Task: estimate the r2SCAN result for monoclinic LaBiO2Se (P2_1/m).
Answer: splitting of the top two valence bands 0.02 eV

Task: estimate the r2SCAN+rVV10 result for monoclinic C2H6Br2SSe (P2_1/c).
Answer: splitting of the top two valence bands 0.00 eV

Task: estimate the r2SCAN+rVV10 result for monoclinic Ba2HgO2Br2 (C2/m).
Answer: splitting of the top two valence bands 0.00 eV

Task: estimate the r2SCAN+rVV10 result for orthorhombic Cs5AsSe4Cl2 (Amm2).
Answer: splitting of the top two valence bands 0.03 eV